Computed values

ZrGeTe4 (space group Cmc21) was studied in r2SCAN+D4, where its density equals 6.14 g/cc and its energy relative to competing phases equals -34 meV/atom. Ba2PoO4 (space group I4/mmm) was studied in r2SCAN+rVV10, where its density equals 6.98 g/cc, its energy relative to competing phases equals 5 meV/atom and its atomization energy per atom equals 4.85 eV atom⁻¹. Within DFT-r2SCAN, MgCoGe (space group P4/nmm) is found to have a density of 5.69 g/cc, an energy relative to competing phases of -1 meV/atom, an atomization energy per atom of 3.65 eV atom⁻¹ and a DOS(EF) of 0.43 per eV per atom. Li2RhAs (space group F-43m) was studied in DFT-r2SCAN, where its density equals 6.13 g/cc, its energy relative to competing phases equals 109 meV/atom, its atomization energy per atom equals 3.45 eV atom⁻¹ and its DOS(EF) equals 0.48 per eV per atom. Experiment gives MgAg (Pm-3m) a density of 6.033 g/cm³ (beta', single crystal, 300 K). CsCl-type MgAg was studied in DFT-r2SCAN, where its density equals 6.09 g/cc, its atomization energy per atom equals 2.50 eV atom⁻¹ and its DOS(EF) equals 0.27 per eV per atom. rosiaite-type manganese(II) antimonate was studied in r2SCAN+U, where its density equals 5.96 g/cc. Experimentally, WO3 (P21/c) has a cohesive energy of 2439.8 kJ/mol (atomisation enthalpy at 298 K). Experimentally, WO3 (monoclinic, P21/c) has a density of 7.2 g/cm³. tetragonal tungstia (space group P4/ncc) was studied in r2SCAN+rVV10, where its density equals 7.24 g/cc, its energy relative to competing phases equals 9 meV/atom and its atomization energy per atom equals 6.56 eV atom⁻¹. potassium beryllium phosphate (space group P63) was studied in DFT-PBE, where its density equals 2.66 g/cc, its energy relative to competing phases equals 13 meV/atom and its atomization energy per atom equals 5.40 eV atom⁻¹. BaBi2O6 (space group P-31m) was studied in DFT-PBE, where its density equals 6.66 g/cc, its energy relative to competing phases equals -26 meV/atom and its atomization energy per atom equals 4.22 eV atom⁻¹. RaBaCu4As4 (space group C2/m) was studied in DFT-r2SCAN, where its density equals 7.11 g/cc, its energy relative to competing phases equals 7 meV/atom, its atomization energy per atom equals 3.63 eV atom⁻¹ and its DOS(EF) equals 0.50 per eV per atom. In experiments on AgSbSe2 (halite, Fm-3m), the density is 6.6 g/cm³. silver antimony diselenide (space group Fd-3m) was studied in r2SCAN+rVV10, where its density equals 6.86 g/cc, its energy relative to competing phases equals 12 meV/atom and its atomization energy per atom equals 3.06 eV atom⁻¹. NaAsP2S6 (space group R3) was studied in DFT-r2SCAN, where its density equals 2.52 g/cc and its atomization energy per atom equals 3.29 eV atom⁻¹. K4Sc2Si2O9 (space group C2) was studied in DFT-r2SCAN, where its density equals 2.47 g/cc and its atomization energy per atom equals 5.56 eV atom⁻¹. K2Ni3Se4 (space group Fddd) was studied in r2SCAN+rVV10, where its density equals 4.67 g/cc, its energy relative to competing phases equals -34 meV/atom and its atomization energy per atom equals 3.78 eV atom⁻¹. Hf2Ti3Ta (space group P-6m2) was studied in DFT-r2SCAN, where its density equals 9.85 g/cc, its atomization energy per atom equals 5.75 eV atom⁻¹ and its DOS(EF) equals 0.88 per eV per atom. As measured, SnBr2 (Pnma) has a density of 4.923 g/cm³ and a cohesive energy of 2.71 eV per atom (heats of formation). Within DFT-r2SCAN, tin dibromide (space group Pmn21) is found to have a density of 4.31 g/cc and an atomization energy per atom of 2.77 eV atom⁻¹. Ca5Pd6Ge6 (space group Im-3m) was studied in DFT-r2SCAN, where its density equals 6.26 g/cc, its energy relative to competing phases equals -23 meV/atom, its atomization energy per atom equals 4.25 eV atom⁻¹ and its DOS(EF) equals 0.30 per eV per atom. Ba3SnTi2O9 (space group P4/mmm) (at 15 GPa) was studied in DFT-r2SCAN, where its density equals 6.933 g/cc, its average nearest-neighbour interatomic distance equals 2.116 Å and its average Sn-site bond length (6 nearest neighbors) equals 2.002 Å. Within DFT-r2SCAN, LiZrRuH6 (space group F-43m) is found to have a density of 4.78 g/cc, an energy relative to competing phases of 12 meV/atom, an atomization energy per atom of 3.45 eV atom⁻¹ and a DOS(EF) of 0.39 per eV per atom. Within DFT-r2SCAN, SrIrSn2 (space group Cmcm) is found to have a density of 8.82 g/cc, an energy relative to competing phases of -26 meV/atom, an atomization energy per atom of 4.47 eV atom⁻¹ and a DOS(EF) of 0.43 per eV per atom. Rb2TeF6 (space group Fm-3m) was studied in r2SCAN+rVV10, where its density equals 4.12 g/cc, its energy relative to competing phases equals 89 meV/atom and its atomization energy per atom equals 3.65 eV atom⁻¹. Within r2SCAN+rVV10, Rb3ScNb2O8 (space group P-3m1) is found to have a density of 4.23 g/cc, an energy relative to competing phases of 22 meV/atom and an atomization energy per atom of 5.92 eV atom⁻¹. In experiments on CeAl2 (Fd-3m), the density is 4.924 g/cm³ (X-ray density). Within DFT-r2SCAN, cubic Laves phase cerium dialuminide is found to have a density of 5.09 g/cc. CrVO3F (space group Amm2) was studied in PBE+U, where its density equals 4.32 g/cc.